Calculated properties

Calculations on tetragonal PdNiPt5Si2 in I-4m2 with PET-OMat-S (machine-learned potential) yield a volume of the conventional unit cell (Z = 2) of 291.0 Å³.
With MACE-MPA-0+D3(BJ) (machine-learned potential), we obtain for monoclinic AuSO3 in P21/m a volume of the conventional unit cell of 288.4 Å³ and a number of formula units Z of 4.